DFT results

We ran DFT (r2SCAN) on Pd<sub>5</sub>Sn (C2/m, monoclinic) and found that its conventional cell volume is 187.3 Å³ and its number of atoms in the cell is 12.
When MoCo2Ni (Pmm2) is calculated with PET-OMat-S (machine-learned potential), the conventional cell volume (Z = 1) is 47.61 Å³.
When TaNi<sub>2</sub>Pt (I4/mmm, tetragonal) is calculated with DFT (r2SCAN), the conventional cell volume is 106.3 Å³ and the number of formula units Z is 2.
We ran DFT (r2SCAN) on YNiGe (P6<sub>3</sub>/mmc, hexagonal) and found that its conventional cell volume (Z = 2) is 111.3 Å³ and its volume per atom is 18.55 Å³.
We ran DFT (r2SCAN) on Ca<sub>2</sub>Pt<sub>2</sub>Zn (Immm, orthorhombic) and found that its conventional cell volume is 208.5 Å³ and its number of formula units Z is 2.
When LuAgSe<sub>2</sub> (P2<sub>1</sub>2<sub>1</sub>2<sub>1</sub>, orthorhombic) is calculated with DFT-PBEsol, the conventional cell volume is 366.0 Å³, the number of formula units Z is 4 and the volume per atom is 22.88 Å³.
We ran PET-OMAD-S (machine-learned potential) on Ag3InGa2O6 (C2/m) and found that its conventional cell volume is 306.6 Å³ and its number of formula units Z is 2.
We ran SevenNet-l3i5 (machine-learned potential) on Co4Pt3Ni (Immm) and found that its conventional cell volume (16 atoms) is 202.3 Å³.
When HfTi2InB (P4/mmm) is calculated with AM05, the conventional cell volume is 84.02 Å³ and the number of atoms in the cell is 5.
We ran DFT (r2SCAN) on Ta<sub>4</sub>IrAg<sub>3</sub> (Pmmm, orthorhombic) and found that its conventional cell volume (8 atoms) is 134.4 Å³.
We ran DFT-PBEsol on SrLa<sub>4</sub>Pt<sub>4</sub> (I4/m, tetragonal) and found that its conventional cell volume (Z = 2) is 531.4 Å³.
We ran MACE-MPA-0 (machine-learned potential) on In<sub>2</sub>AlN<sub>2</sub>As (Imm2, orthorhombic) and found that its conventional cell volume (Z = 2) is 210.5 Å³.
When TiGeSi (C2/c) is calculated with SevenNet-0 (machine-learned potential), the conventional cell volume (Z = 4) is 181.9 Å³.
We ran HISS on ScCsSe<sub>2</sub> (R-3m, rhombohedral) and found that its conventional cell volume (hexagonal axes) is 348.1 Å³ and its number of atoms in the cell is 12.
We ran DFT-PBEsol on SiGe<sub>5</sub>N<sub>8</sub> (Pm, monoclinic) and found that its conventional cell volume is 168.4 Å³, its number of formula units Z is 1 and its volume per atom is 12.03 Å³.
When Ti<sub>4</sub>Ru<sub>3</sub>Cu (Pmmm, orthorhombic) is calculated with DFT (r2SCAN), the conventional cell volume is 115.0 Å³ and the number of formula units Z is 1.
When TaNbMn (Imma, orthorhombic) is calculated with DFT (r2SCAN), the conventional cell volume is 194.3 Å³ and the number of formula units Z is 4.
We ran rVV10 on NiSbSe<sub>4</sub> (C2/m, monoclinic) and found that its conventional cell volume (12 atoms) is 279.7 Å³ and its volume per atom is 23.31 Å³.
When face-centered cubic platinum is calculated with DFT-PBE, the conventional cell volume (4 atoms) is 62.58 Å³.
When CrVO4-type iron(III) vanadate is calculated with DFT (LDA), the conventional cell volume is 263.3 Å³ and the number of atoms in the cell is 24.
We ran PBE+SOC on CaMgAsI (Pmm2, orthorhombic) and found that its conventional cell volume is 151.0 Å³ and its number of formula units Z is 1.
We ran PET-OMAD-S (machine-learned potential) on CrB-type calcium monosilicide (Cmcm, orthorhombic) and found that its conventional cell volume is 184.1 Å³ and its number of formula units Z is 4.
We ran hybrid DFT (HSE06) on InAlSb2 (Pmmn) (remark: doubtful: it relaxed to a cell whose proportions differ from the given one's by over 8%) and found that its conventional cell volume is 200.9 Å³, its number of formula units Z is 2 and its volume per atom is 25.11 Å³.
When chalcopyrite copper gallium selenide is calculated with MS1, the conventional cell volume is 351.7 Å³ and the number of atoms in the cell is 16.